{"compound": "intermetallic Ba2Ag7Zn", "space_group": "P-4m2, No. 115", "method": "r²SCAN", "ratio of absorption cross-section to particle volume for a small sphere suspended in water at wavelengths of 400 to 700 nm [μm²/μm³]": 31, "ratio of absorption cross-section to particle volume for a small sphere suspended in water at wavelengths of 700 to 1350 nm [μm²/μm³]": 5.4}
{"compound": "La7Ni16", "space_group": "I-42m", "method": "r²SCAN", "ratio of absorption cross-section to particle volume for a small sphere suspended in water at wavelengths of 400 to 700 nm [μm²/μm³]": 12, "ratio of absorption cross-section to particle volume for a small sphere suspended in water at wavelengths of 700 to 1350 nm [μm²/μm³]": 4.1}
{"compound": "Cu2Au8Al3", "space_group": "Cmmm", "method": "r²SCAN", "ratio of absorption cross-section to particle volume for a small sphere suspended in water at wavelengths of 400 to 700 nm [μm²/μm³]": 20, "ratio of absorption cross-section to particle volume for a small sphere suspended in water at wavelengths of 700 to 1350 nm [μm²/μm³]": 1.8}
{"compound": "intermetallic Hf3Rh4", "space_group": "R-3, No. 148", "method": "r²SCAN", "ratio of absorption cross-section to particle volume for a small sphere suspended in water at wavelengths of 400 to 700 nm [μm²/μm³]": 13, "ratio of absorption cross-section to particle volume for a small sphere suspended in water at wavelengths of 700 to 1350 nm [μm²/μm³]": 5.0}
{"compound": "B2 TiRu", "space_group": "Pm-3m", "method": "r²SCAN", "ratio of absorption cross-section to particle volume for a small sphere suspended in water at wavelengths of 400 to 700 nm [μm²/μm³]": 6.3, "ratio of absorption cross-section to particle volume for a small sphere suspended in water at wavelengths of 700 to 1350 nm [μm²/μm³]": 2.7}
{"compound": "intermetallic Ta2Pd8Ga", "space_group": "Immm, No. 71", "method": "r²SCAN", "ratio of absorption cross-section to particle volume for a small sphere suspended in water at wavelengths of 400 to 700 nm [μm²/μm³]": 8.6, "ratio of absorption cross-section to particle volume for a small sphere suspended in water at wavelengths of 700 to 1350 nm [μm²/μm³]": 3.7}
{"compound": "ordered Sr0.5Ca0.5AuZn", "space_group": "P-3m1, No. 164", "method": "r²SCAN", "ratio of absorption cross-section to particle volume for a small sphere suspended in water at wavelengths of 400 to 700 nm [μm²/μm³]": 22, "ratio of absorption cross-section to particle volume for a small sphere suspended in water at wavelengths of 700 to 1350 nm [μm²/μm³]": 6.9}
{"compound": "rhodium germanide RhGe2", "space_group": "I4/mcm, No. 140", "method": "r²SCAN", "ratio of absorption cross-section to particle volume for a small sphere suspended in water at wavelengths of 400 to 700 nm [μm²/μm³]": 13, "ratio of absorption cross-section to particle volume for a small sphere suspended in water at wavelengths of 700 to 1350 nm [μm²/μm³]": 5.4}
{"compound": "Sc2SbN", "space_group": "P4/nmm, No. 129", "method": "r²SCAN", "ratio of absorption cross-section to particle volume for a small sphere suspended in water at wavelengths of 400 to 700 nm [μm²/μm³]": 12, "ratio of absorption cross-section to particle volume for a small sphere suspended in water at wavelengths of 700 to 1350 nm [μm²/μm³]": 5.3}
{"compound": "lanthanum iron cobalt phosphide LaFeCoP2", "space_group": "I-4m2, No. 119", "method": "r²SCAN", "ratio of absorption cross-section to particle volume for a small sphere suspended in water at wavelengths of 400 to 700 nm [μm²/μm³]": 19, "ratio of absorption cross-section to particle volume for a small sphere suspended in water at wavelengths of 700 to 1350 nm [μm²/μm³]": 6.7}
{"compound": "ordered Hf0.5Ti0.5Sb0.5As0.5", "space_group": "P-3m1, No. 164", "method": "r²SCAN", "ratio of absorption cross-section to particle volume for a small sphere suspended in water at wavelengths of 400 to 700 nm [μm²/μm³]": 13, "ratio of absorption cross-section to particle volume for a small sphere suspended in water at wavelengths of 700 to 1350 nm [μm²/μm³]": 5.9}
{"compound": "intermetallic Sr2Au3In", "space_group": "Fmmm, No. 69", "method": "r²SCAN", "ratio of absorption cross-section to particle volume for a small sphere suspended in water at wavelengths of 400 to 700 nm [μm²/μm³]": 33, "ratio of absorption cross-section to particle volume for a small sphere suspended in water at wavelengths of 700 to 1350 nm [μm²/μm³]": 11}
{"compound": "ordered HfGa0.5Al2.5", "space_group": "Pbam, No. 55", "method": "r²SCAN", "ratio of absorption cross-section to particle volume for a small sphere suspended in water at wavelengths of 400 to 700 nm [μm²/μm³]": 16, "ratio of absorption cross-section to particle volume for a small sphere suspended in water at wavelengths of 700 to 1350 nm [μm²/μm³]": 4.6}
{"compound": "intermetallic Mg3IrZn2", "space_group": "P2/m, No. 10", "method": "r²SCAN", "ratio of absorption cross-section to particle volume for a small sphere suspended in water at wavelengths of 400 to 700 nm [μm²/μm³]": 14, "ratio of absorption cross-section to particle volume for a small sphere suspended in water at wavelengths of 700 to 1350 nm [μm²/μm³]": 3.3}
{"compound": "ordered Zr0.8Ti0.2N", "space_group": "I4/m, No. 87", "method": "r²SCAN", "ratio of absorption cross-section to particle volume for a small sphere suspended in water at wavelengths of 400 to 700 nm [μm²/μm³]": 60, "ratio of absorption cross-section to particle volume for a small sphere suspended in water at wavelengths of 700 to 1350 nm [μm²/μm³]": 1.2}
{"compound": "YAgIn", "space_group": "P-6m2", "method": "r²SCAN", "ratio of absorption cross-section to particle volume for a small sphere suspended in water at wavelengths of 400 to 700 nm [μm²/μm³]": 21, "ratio of absorption cross-section to particle volume for a small sphere suspended in water at wavelengths of 700 to 1350 nm [μm²/μm³]": 7.0}